Computed values

BaAcMgFeO5 (P4mm) by HSE -> magnetic moment per atom 0.0 μB/atom
orthorhombic WMnO3Cl2 (Cmcm) by r2SCAN+U -> magnetic moment per atom 0.0 μB/atom
KEuPS$_{4}$ (P2$_{1}$/m) by r2SCAN+rVV10 -> magnetic moment per atom 1.0 μB/atom
MgGeAsP (I212121) by r2SCAN+rVV10 -> magnetic moment per atom 0.0 μB/atom
SmInSe$_{2}$ (R-3m) by HSE -> magnetic moment per atom 1.4 μB/atom
Sr$_{2}$MnSnO$_{6}$ (Fm-3m) by r2SCANh -> magnetic moment per atom 0.0 μB/atom
VRh$_{6}$Zn$_{5}$ (Cmmm) by r²SCAN -> magnetic moment per atom 0.0 μB/atom
La$_{5}$Si$_{3}$N (I4/mcm) by r²SCAN -> magnetic moment per atom 0.2 μB/atom